{"formula": "Mg2SrSb2", "sg": "P-3m1", "case": "Li on the Mg site, under the most favorable growth conditions for the defect", "xc": "r2SCAN+rVV10 with HSE06 band edges", "E_form at the VBM (q = 0) [eV]": 0.67, "E_form at the VBM (q = -1) [eV]": 0.70}
{"formula": "Bi2SrO4", "sg": "C2/m", "case": "Pb on the Bi site, 4i, frac. coords. 0.42 0 0.73, growth conditions minimizing the defect's E_form", "xc": "r2SCAN+rVV10 with HSE06 band edges", "E_form at the VBM (q = +1) [eV]": -0.19, "E_form at the VBM (q = 0) [eV]": 1.00, "E_form at the VBM (q = -1) [eV]": 2.21}
{"formula": "AlTlGeS3", "sg": "P21/m", "case": "Al vacancy defect, under the most favorable growth conditions for the defect", "xc": "r2SCAN with HSE06 band edges", "remark": "further charges may be stable", "E_form at the VBM (q = +1) [eV]": 2.52, "E_form at the VBM (q = 0) [eV]": 1.83, "E_form at the VBM (q = -1) [eV]": 1.84, "E_form at the VBM (q = -3) [eV]": 2.11}
{"formula": "Ga3AlP4", "sg": "P-43m", "case": "Ga on Al's site, in the growth that favours it most", "xc": "r2SCAN with HSE06 band edges", "E_form at the VBM (q = 0) [eV]": -0.02}
{"formula": "cubic perovskite TiSrO3", "case": "Ti vacancy defect, under the most favorable growth conditions for the defect", "xc": "r2SCAN with HSE06 band edges", "remark": "The perfect crystal gains by a distortion that a defect or a carrier set off in another calculation, so it is probably unstable at 0 K, and these numbers are for the undistorted form", "E_form at the VBM (q = +2) [eV]": 3.49, "E_form at the VBM (q = +1) [eV]": 4.26, "E_form at the VBM (q = 0) [eV]": 5.32, "E_form at the VBM (q = -1) [eV]": 6.61, "E_form at the VBM (q = -2) [eV]": 8.27, "E_form at the VBM (q = -4) [eV]": 9.61}
{"formula": "BaAl2(P2O7)2", "sg": "P-1", "case": "O vacancy, site 2i at 0.07 0.68 0.26, in the growth that favours it most", "xc": "r2SCAN with HSE06 band edges", "E_form at the VBM (q = +2) [eV]": -3.47, "E_form at the VBM (q = +1) [eV]": -0.99, "E_form at the VBM (q = 0) [eV]": 1.52, "E_form at the VBM (q = -1) [eV]": 8.32, "E_form at the VBM (q = -2) [eV]": 15.13}
{"formula": "stibnite-type BiSbSe3", "case": "Ni on the Sb site, under the most favorable growth conditions for the defect", "xc": "r2SCAN+rVV10 with HSE06 band edges", "E_form at the VBM (q = +1) [eV]": 1.21, "E_form at the VBM (q = 0) [eV]": 1.45, "E_form at the VBM (q = -1) [eV]": 1.76, "E_form at the VBM (q = -2) [eV]": 3.21, "E_form at the VBM (q = -3) [eV]": 4.46}
{"formula": "MgCa2As2", "sg": "Cmc21", "case": "As interstitial, under the most favorable growth conditions for the defect", "xc": "r2SCAN+rVV10 with HSE06 band edges", "remark": "further charges may be stable", "E_form at the VBM (q = +3) [eV]": 1.69, "E_form at the VBM (q = +2) [eV]": 1.43, "E_form at the VBM (q = +1) [eV]": 1.45, "E_form at the VBM (q = 0) [eV]": 2.27, "E_form at the VBM (q = -1) [eV]": 2.94, "E_form at the VBM (q = -2) [eV]": 5.47}
{"formula": "GeO", "sg": "Pca21", "case": "F on O's site, in the growth that favours it most", "xc": "r2SCAN+rVV10 with HSE06 band edges", "E_form at the VBM (q = +1) [eV]": -0.10, "E_form at the VBM (q = -1) [eV]": 2.91}
{"formula": "Li4Ca2MgSi2N6", "sg": "C2/m", "case": "Mg vacancy, in the growth that favours it most", "xc": "r2SCAN with HSE06 band edges", "E_form at the VBM (q = +1) [eV]": 4.94, "E_form at the VBM (q = -1) [eV]": 5.04, "E_form at the VBM (q = -2) [eV]": 6.61}
{"formula": "pre-perovskite PbTiO3", "sg": "I4/m", "case": "Cl on O's site, site 8h at 0.26 0.55 0, in the growth that favours it most", "xc": "r2SCAN with HSE06 band edges", "E_form at the VBM (q = +1) [eV]": -0.94, "E_form at the VBM (q = 0) [eV]": 1.86, "E_form at the VBM (q = -1) [eV]": 5.18}
{"formula": "Be2PN3", "sg": "Cmc21", "case": "H interstitial defect, under the most favorable growth conditions for the defect", "xc": "r2SCAN with HSE06 band edges", "E_form at the VBM (q = +1) [eV]": -0.82, "E_form at the VBM (q = -1) [eV]": 7.27}
{"formula": "LuRbO2", "sg": "R-3m", "case": "O vacancy defect, under the most favorable growth conditions for the defect", "xc": "r2SCAN with HSE06 band edges", "remark": "further charges may be stable", "E_form at the VBM (q = +2) [eV]": -3.63, "E_form at the VBM (q = +1) [eV]": -1.13, "E_form at the VBM (q = 0) [eV]": 2.82}
{"formula": "Ti2CaO5", "sg": "Pbam", "case": "O vacancy defect, Wyckoff position 4f (0, 0.5, 0.29), growth conditions most favorable for the defect", "xc": "r2SCAN with HSE06 band edges", "remark": "further charges may be stable", "E_form at the VBM (q = +2) [eV]": -6.30}
{"formula": "Zn2SrO3", "sg": "Immm", "case": "Pr on the Sr site, under the most favorable growth conditions for the defect", "xc": "r2SCAN with HSE06 band edges", "E_form at the VBM (q = +1) [eV]": -1.68, "E_form at the VBM (q = 0) [eV]": 1.29}
{"formula": "tetragonal scheelite VBiO4", "case": "N on the O site, under the most favorable growth conditions for the defect", "xc": "r2SCAN with HSE06 band edges", "E_form at the VBM (q = +3) [eV]": -1.13, "E_form at the VBM (q = +2) [eV]": 0.16, "E_form at the VBM (q = 0) [eV]": 3.35, "E_form at the VBM (q = -1) [eV]": 4.44}
{"formula": "CaAl2Si2-type BaCd2As2", "sg": "P-3m1", "case": "Er on Cd's site, in the growth that favours it most", "xc": "r2SCAN+rVV10 with HSE06 band edges", "E_form at the VBM (q = +1) [eV]": 0.15, "E_form at the VBM (q = 0) [eV]": 1.13}
{"formula": "Li2GeF6", "sg": "P42/mnm", "case": "Sb on Ge's site, in the growth that favours it most", "xc": "r2SCAN with HSE06 band edges", "E_form at the VBM (q = +1) [eV]": -4.35, "E_form at the VBM (q = -1) [eV]": 6.80}
{"formula": "Al2GaCu3Se6", "sg": "C2", "case": "Si on the Al site, 2a site (0, 0.5, 0), most favorable growth conditions for the defect", "xc": "r2SCAN with HSE06 band edges", "remark": "further charges may be stable", "E_form at the VBM (q = +1) [eV]": -0.28, "E_form at the VBM (q = 0) [eV]": 1.54, "E_form at the VBM (q = -1) [eV]": 3.21}
{"formula": "LuNaS2", "sg": "R-3m", "case": "Lu-on-Na antisite defect, under the most favorable growth conditions for the defect", "xc": "r2SCAN with HSE06 band edges", "remark": "further charges may be stable", "E_form at the VBM (q = +2) [eV]": -5.30, "E_form at the VBM (q = +1) [eV]": -2.22, "E_form at the VBM (q = 0) [eV]": 1.01}
{"formula": "paracostibite CoSbS", "case": "N on the S site, under the most favorable growth conditions for the defect", "xc": "r2SCAN with HSE06 band edges", "E_form at the VBM (q = 0) [eV]": 3.59, "E_form at the VBM (q = -1) [eV]": 4.04}
{"formula": "Ca3AsCl3", "sg": "Pm-3m", "case": "interstitial Ca, in the growth that favours it most", "xc": "r2SCAN+rVV10 with HSE06 band edges", "remark": "further charges may be stable", "E_form at the VBM (q = +2) [eV]": -3.47}
{"formula": "Sn3CdCs2Se8", "sg": "P212121", "case": "Sn vacancy defect, 4a site (0.24, 0.44, 0.32), most favorable growth conditions for the defect", "xc": "r2SCAN+rVV10 with HSE06 band edges", "remark": "further charges may be stable", "E_form at the VBM (q = +2) [eV]": -0.41, "E_form at the VBM (q = +1) [eV]": 0.54, "E_form at the VBM (q = 0) [eV]": 1.50, "E_form at the VBM (q = -1) [eV]": 3.00, "E_form at the VBM (q = -2) [eV]": 4.70, "E_form at the VBM (q = -3) [eV]": 7.53}
{"formula": "rhombohedral SbI3", "sg": "R-3", "case": "Te on the Sb site, at the chemical potentials of the host's decomposition phases", "xc": "r2SCAN+rVV10 with HSE06 band edges", "E_form at the VBM (q = +1) [eV]": 0.66, "E_form at the VBM (q = 0) [eV]": 1.86, "E_form at the VBM (q = -1) [eV]": 3.20}